Task: estimate the r²SCAN+rVV10 result for a-Ge34Sb31Te35 (remark: a learned potential made the glass; this method failed its lab check; its conductivities tend to be low).
Answer: thermal conductivity at 100 K from Allen-Feldman theory 0.148 W/m-K, thermal conductivity at 150 K from Allen-Feldman theory 0.154 W/m-K, thermal conductivity at 200 K from Allen-Feldman theory 0.157 W/m-K, thermal conductivity at 250 K from Allen-Feldman theory 0.158 W/m-K, thermal conductivity at 400 K from Allen-Feldman theory 0.159 W/m-K and thermal conductivity at 500 K from Allen-Feldman theory 0.160 W/m-K

Q: What does r²SCAN+rVV10 give for a-Si21As46Se33 (remark: a learned potential made the glass; this method failed its lab check; its conductivities tend to be low)?
A: The thermal conductivity at 100 K from Allen-Feldman theory is 0.133 W/m-K, the thermal conductivity at 150 K from Allen-Feldman theory is 0.143 W/m-K, the thermal conductivity at 200 K from Allen-Feldman theory is 0.148 W/m-K, the thermal conductivity at 250 K from Allen-Feldman theory is 0.151 W/m-K, the thermal conductivity at 400 K from Allen-Feldman theory is 0.155 W/m-K and the thermal conductivity at 500 K from Allen-Feldman theory is 0.156 W/m-K.

Task: estimate the r²SCAN+rVV10 result for a-Si0.72Ca0.17Y0.11O1.021N0.503 (remark: a learned potential made the glass; this method failed its lab check; its conductivities tend to be low).
Answer: thermal conductivity at 600 K from Allen-Feldman theory 1.01 W/m-K

Q: What does r²SCAN+rVV10 give for amorphous Hf92Ge8 oxide (remark: a learned potential made the glass; this method failed its lab check; its conductivities tend to be low)?
A: The thermal conductivity at 100 K from Allen-Feldman theory is 0.405 W/m-K, the thermal conductivity at 150 K from Allen-Feldman theory is 0.558 W/m-K, the thermal conductivity at 200 K from Allen-Feldman theory is 0.677 W/m-K, the thermal conductivity at 250 K from Allen-Feldman theory is 0.764 W/m-K, the thermal conductivity at 400 K from Allen-Feldman theory is 0.908 W/m-K and the thermal conductivity at 500 K from Allen-Feldman theory is 0.953 W/m-K.

Task: estimate the r²SCAN+rVV10 result for a-Si0.78La0.22O0.811N0.719 (remark: a learned potential made the glass; this method failed its lab check; its conductivities tend to be low).
Answer: thermal conductivity at 100 K from Allen-Feldman theory 0.343 W/m-K, thermal conductivity at 150 K from Allen-Feldman theory 0.511 W/m-K, thermal conductivity at 200 K from Allen-Feldman theory 0.638 W/m-K, thermal conductivity at 250 K from Allen-Feldman theory 0.734 W/m-K, thermal conductivity at 400 K from Allen-Feldman theory 0.905 W/m-K and thermal conductivity at 500 K from Allen-Feldman theory 0.965 W/m-K

Q: What does r²SCAN+rVV10 give for a-Ge28Sb5Te24Se43 (remark: a learned potential made the glass; this method failed its lab check; its conductivities tend to be low)?
A: The thermal conductivity at 600 K from Allen-Feldman theory is 0.139 W/m-K.

Task: estimate the r²SCAN+rVV10 result for a-In16Se73S11 (remark: a learned potential made the glass; this method failed its lab check; its conductivities tend to be low).
Answer: thermal conductivity at 600 K from Allen-Feldman theory 0.152 W/m-K

Q: What does r²SCAN+rVV10 give for a-In20Ge21P12Se47 (remark: a learned potential made the glass; this method failed its lab check; its conductivities tend to be low)?
A: The thermal conductivity at 100 K from Allen-Feldman theory is 0.181 W/m-K, the thermal conductivity at 150 K from Allen-Feldman theory is 0.196 W/m-K, the thermal conductivity at 200 K from Allen-Feldman theory is 0.202 W/m-K, the thermal conductivity at 250 K from Allen-Feldman theory is 0.205 W/m-K, the thermal conductivity at 400 K from Allen-Feldman theory is 0.209 W/m-K and the thermal conductivity at 500 K from Allen-Feldman theory is 0.209 W/m-K.

Q: What does r²SCAN+rVV10 give for a-(In2O3)0.55(Ga2O3)0.45 (remark: a learned potential made the glass; this method failed its lab check; its conductivities tend to be low)?
A: The thermal conductivity at 600 K from Allen-Feldman theory is 0.932 W/m-K.

Task: estimate the r²SCAN+rVV10 result for amorphous P13S63Se24 (remark: a learned potential made the glass; this method failed its lab check; its conductivities tend to be low).
Answer: thermal conductivity at 100 K from Allen-Feldman theory 0.124 W/m-K, thermal conductivity at 150 K from Allen-Feldman theory 0.132 W/m-K, thermal conductivity at 200 K from Allen-Feldman theory 0.136 W/m-K, thermal conductivity at 250 K from Allen-Feldman theory 0.138 W/m-K, thermal conductivity at 400 K from Allen-Feldman theory 0.140 W/m-K and thermal conductivity at 500 K from Allen-Feldman theory 0.141 W/m-K

Task: estimate the r²SCAN+rVV10 result for a-Ge23As28Se32S17 (remark: a learned potential made the glass; this method failed its lab check; its conductivities tend to be low).
Answer: thermal conductivity at 600 K from Allen-Feldman theory 0.159 W/m-K

Task: estimate the r²SCAN+rVV10 result for a-(Ta2O5)0.626(SiO2)0.374 (remark: a learned potential made the glass; this method failed its lab check; its conductivities tend to be low).
Answer: thermal conductivity at 100 K from Allen-Feldman theory 0.332 W/m-K, thermal conductivity at 150 K from Allen-Feldman theory 0.441 W/m-K, thermal conductivity at 200 K from Allen-Feldman theory 0.520 W/m-K, thermal conductivity at 250 K from Allen-Feldman theory 0.579 W/m-K, thermal conductivity at 400 K from Allen-Feldman theory 0.689 W/m-K and thermal conductivity at 500 K from Allen-Feldman theory 0.728 W/m-K

Q: What does r²SCAN+rVV10 give for a-(SiO2)0.667(Ta2O5)0.333 (remark: a learned potential made the glass; this method failed its lab check; its conductivities tend to be low)?
A: The thermal conductivity at 600 K from Allen-Feldman theory is 0.735 W/m-K.